First-principles data

Formula  Space group  Method  Energy above hull [meV/atom]  Cohesive energy [eV/atom]  States at Fermi level [per eV per atom]  Unenhanced Sommerfeld coefficient [mJ/(mol K²)]  Density [g/cm³]
tetragonal Ga4AgRh5  P4/mmm, tetragonal  r²SCAN  2  4.72  0.27  6.5  10.72